Simulation summary

Task: estimate the PBEsol+DMFT result for BaLaTi2O6 [P4/mmm] (at 15 GPa).
Answer: electronic heat capacity coefficient γ 9.82 mJ/(mol K²)

Task: estimate the PBEsol+DMFT result for tetragonal Pt2NiAl3 [#115].
Answer: electronic heat capacity coefficient γ 8.892 mJ/(mol K²)